Simulation summary

Formula & Symmetry & Functional & Result \\
\hline
NaMnSe$_2$ & #156 & r2SCAN & volume of the conventional unit cell 99.92 Å³; number of atoms in the cell 4 \\
InGa$_2$AlO$_6$ & #146 & PBEsol & volume of the conventional unit cell (hexagonal axes, 30 atoms) 301.6 Å³ \\
SrRhBi & #11 & PBEsol & volume of the conventional unit cell (6 atoms) 173.7 Å³ \\
MoN & #62 & PBEsol & volume of the conventional unit cell (Z = 4) 78.56 Å³ \\
CuTaO$_3$ & #12 & r2SCAN-L & volume of the conventional unit cell 555.4 Å³; number of atoms in the cell 40 \\
ZrNbSe4 & P2/m & rev-vdW-DF2 & volume of the conventional unit cell 138.5 Å³; number of formula units Z 1 \\
PdAgCuSe$_4$ & #74 & r2SCAN & volume of the conventional unit cell 603.5 Å³; number of atoms in the cell 28 \\
Ba4CoS5 & Pmc21 & r2SCAN & volume of the conventional unit cell (80 atoms) 2348 Å³ \\
YPtAl & #62 & r2SCAN & volume of the conventional unit cell 235.2 Å³; number of atoms in the cell 12 \\
MnFe$_2$TiS$_4$ & #111 & r2SCAN & volume of the conventional unit cell (Z = 1) 172.6 Å³ \\
NiAuGa$_4$ & #123 & r2SCAN & volume of the conventional unit cell 100.2 Å³; number of formula units Z 1 \\
Sr(PF$_6$)Cl & #62 & r2SCAN & volume of the conventional unit cell (36 atoms) 541.1 Å³ \\
TlF & Pm-3m & PET-MAD-S 1.6 (machine-learned potential) & volume of the conventional unit cell 37.78 Å³; number of formula units Z 1 \\
TlPSSe$_2$ & #71 & TM & volume of the conventional unit cell 514.6 Å³; number of atoms in the cell 20; volume per atom 25.73 Å³ \\
K$_2$NaInI$_4$ & #10 & PBEsol & volume of the conventional unit cell (8 atoms) 319.4 Å³ \\
NaBaNb$_2$O$_6$ & #123 & HSE06 & volume of the conventional unit cell (Z = 1) 129.1 Å³ \\
Ga$_3$IO$_8$ & #3 & optB86b-vdW & volume of the conventional unit cell (Z = 1) 125.6 Å³ \\
Sr$_2$InNbO$_6$ & #123 & LAK & volume of the conventional unit cell 142.5 Å³; number of formula units Z 1 \\
LiFeF$_4$ & #5 & PBE & volume of the conventional unit cell 394.2 Å³; number of atoms in the cell 36 \\
Lu$_2$BeZn & #225 & r2SCAN & volume of the conventional unit cell 312.3 Å³; number of atoms in the cell 16 \\
Sb$_3$Se$_3$O & #176 & LDA & volume of the conventional unit cell 360.1 Å³; number of formula units Z 2; volume per atom 25.72 Å³ \\
Mg2RuAl & P63/mmc & PET-OMAD-S (machine-learned potential) & volume of the conventional unit cell 138.6 Å³; number of formula units Z 2 \\
PtBeGe & C2221 & r2SCAN & volume of the conventional unit cell 173.6 Å³; number of atoms in the cell 12 \\
Mg$_2$ZnCdTeSe$_3$ & #8 & PBEsol & volume of the conventional unit cell (32 atoms) 871.7 Å³ \\